DFT results

Formula  Symmetry  Method  Energy relative to the 2H phase [meV atom⁻¹]
3R-WSe2  R3m  r2SCAN+D3(BJ)-ATM  1.70